wurtzite gallium arsenide (P63mc); DFT-PBEsol; effective mass of electrons 0.03 mₑ [experiment: GaAs (F-43m): electron mass 0.067 m_e (bulk)]
ZnAl (R-3m); DFT (r2SCAN); bulk elastic modulus 90 GPa
YAuS2 (P63/mmc); r2SCAN+rVV10; computed smallest valence-to-conduction band separation at the same k-point 2.19 eV; computed E_g (with SOC) 1.69 eV
SnGePbSi5 (Cm); DFT (r2SCAN); calculated density 4.624 g/cm3; nearest-neighbor distance averaged over all atoms 2.459 Å; lattice parameter a 8.138 Å; length of lattice vector b 8.211 Å; c-axis lattice parameter 5.793 Å; interaxial angle β in the conventional cell 90.33 °